Simulation summary

| formula | symmetry | system | method | remark | result |
|---|---|---|---|---|---|
| orthorhombic FeGeOTe | P2_12_12_1, No. 19 | - | DFT (r2SCAN) | - | atomic volume 21 Å³ per atom |
| MgGeAsP | I212121 | - | DFT (PBEsol) | - | atomic volume 23 Å³ per atom |
| Ni5Ga4Al | P4/mmm | (110) surface, 4.1 Å film | HSEsol | - | calculated E_gap 0.0 eV |
| tetragonal Y2ScInN | P4/mmm, No. 123 | - | DFT (r2SCAN) | - | average QTAIM charge of Y 1.52 e; average QTAIM charge of Sc 1.42 e; average QTAIM charge of In -2.38 e; average QTAIM charge of N -2.10 e |
| Sb replacing Si at the interface between Si(110) and SiO2, abrupt interface structure | - | 1.59×10¹⁴ per cm² | DFT (r2SCAN) | a nearly equal site gives another shift; an idealized interface; this method failed its lab check | dopant segregation energy (interface minus Si bulk) 0.01 eV |
| V3Ni2Ir3 | Immm | - | DFT (r2SCAN) | - | maximum sphere-projected spin moment 0.96 μB |
| monoclinic BaSrAuO3 | C2/m, No. 12 | - | DFT (r2SCAN) | - | formation energy -2.1 eV per atom |
| tetragonal ordered AlP0.25As0.5Sb0.25(100) | I-42m, No. 121 | 14.4 Å film | DFT-LDA | doubtful: it includes the strain energy of another functional's geometry | E_surf 1.2 J/m² |
| monoclinic ordered Hg0.5Cd0.5Se0.75Te0.25 | Pm, No. 6 | +1.5% biaxial strain in the (100) plane | DFT-LDA | - | atomic volume 30 Å³ per atom |
| SrCuSi4O10 | P4/ncc | - | r²SCAN+U | - | energy above the convex hull 0.0 meV/atom; mass per unit volume 3.29 g/cm3 |
| trigonal Ra3In2MoO9 | P-3m1, No. 164 | - | hybrid DFT (HSE06) | - | calculated lowest direct bandgap 3.10 eV; calculated E_g (with SOC) 2.92 eV; calculated min. direct gap (incl. SOC) 3.01 eV |
| wurtzite Ge0.5Si0.5 | P6_3mc, No. 186 | - | r²SCAN+SOC | The undoped crystal's own electrons and holes change the coefficient by 10 μV/K or more up to 10¹⁸ per cm³ at 600 K and up to 10¹⁹ at 900 K, and the second set's often at heavier doping and lower temperature too. Those values, of which some even have their sign reversed, hang on the gap, and on giving electrons and holes the same relaxation time. r2SCAN usually makes a gap too narrow. HSE06 gives these bands a gap of 0.91 eV | intrinsic Seebeck coefficient at room temperature with DOS scattering 875 uV/K; intrinsic Seebeck coefficient at 600 K with DOS scattering 417 uV/K; intrinsic Seebeck coefficient at 900 K with DOS scattering 266 uV/K |
| tetragonal PdTeI | P4_2/mmc, No. 131 | - | DFT (r2SCAN) | - | T_c using a Morel–Anderson pseudopotential μ* of 0.10 1.6 K; T_c using a Morel–Anderson pseudopotential μ* of 0.16 0.67 K |
| P3221 SiO2(01-11) on C2/m MgV2O6(001) | - | - | r²SCAN+rVV10 | - | d_min (film–substrate) 1.62 Å |
| orthorhombic TaPtSi | Pnma, No. 62 | - | LAK | - | density of electronic states g(E) within roughly 0.4 eV on either side of the Fermi level 0.469 states/eV per atom |
| tetragonal Cd4BeSe5 | I-4, No. 82 | - | r²SCAN+rVV10 and r²SCAN | - | Fröhlich polaron constant α of conduction electrons 0.441; electron polaron binding energy 12 meV; effective mass of the electron polaron 0.14 mₑ; Frohlich coupling strength for holes 1.02; binding energy E_pol of a hole polaron 28 meV |